Calculated properties

Compound & Symmetry & Method & Unit cell volume (hexagonal axes) [Å³] & Number of formula units Z & Volume per atom [Å³] \\
\hline
Cd$_{7}$S$_{5}$Se$_{2}$ & R3m & DFT-PBE & 1141 & 3 & 27.16 \\